DFT results

| Crystal | Space group | Method | Result |
|---|---|---|---|
| CsCl-type SmCd | - | PET-OMat-S (machine-learned potential) | conventional cell volume (Z = 1) 55.56 Å³; volume per atom 27.78 Å³ |
| cementite (Fe$_{3}$C) | #62 | PET-OMATPES (a learned potential that was trained on r2SCAN), at its own relaxed structure and not DFT's | conventional cell volume (Z = 4) 153.4 Å³; volume per atom 9.590 Å³ |
| K$_{2}$NpO$_{2}$Cl$_{4}$ | #12 | r2SCAN+U | conventional cell volume 450.0 Å³; number of atoms in the cell 18; volume per atom 25.00 Å³ |
| VIr3 | P63/mmc | r2SCAN | conventional cell volume 110.2 Å³; number of formula units Z 2 |
| orthorhombic PdS$_{2}$ | #61 | optB88-vdW | conventional cell volume (Z = 4) 229.3 Å³ |
| SnRuSe | #14 | r2SCAN | conventional cell volume (12 atoms) 244.0 Å³ |
| Ba$_{2}$PtCuZn$_{6}$ | #225 | r2SCAN | conventional cell volume (Z = 4) 900.1 Å³ |
| Ba$_{4}$Mg$_{3}$Zn | #123 | r2SCAN | conventional cell volume (8 atoms) 317.4 Å³; volume per atom 39.67 Å³ |
| CoFe$_{2}$Se$_{4}$ | #12 | PBEsol | conventional cell volume (Z = 2) 213.8 Å³ |
| beta-BaCu$_{2}$S$_{2}$ | - | r2SCAN+rVV10 | conventional cell volume 187.9 Å³; number of formula units Z 2 |
| CdZnSnO$_{4}$ | #74 | PET-MAD-S 1.6 (machine-learned potential) | conventional cell volume (Z = 4) 357.4 Å³; volume per atom 12.76 Å³ |
| WB2PS3 | P-3m1 | r2SCAN+rVV10 | conventional cell volume (14 atoms) 210.4 Å³; volume per atom 15.03 Å³ |
| Ga$_{5}$Al$_{3}$N$_{4}$As$_{4}$ | #160 | SevenNet-0 (machine-learned potential) | conventional cell volume (hexagonal axes) 794.6 Å³; number of atoms in the cell 48; volume per atom 16.55 Å³ |
| TlUTiTe$_{5}$ | #51 | r2SCAN+rVV10 | conventional cell volume 506.9 Å³; number of formula units Z 2; volume per atom 31.68 Å³ |
| CoNiCu6 | R3m | r2SCAN | conventional cell volume (hexagonal axes, Z = 3) 269.9 Å³; volume per atom 11.24 Å³ |
| Ge6Se5Te | C2/m | BEEF-vdW | conventional cell volume (24 atoms) 606.2 Å³; volume per atom 25.26 Å³ |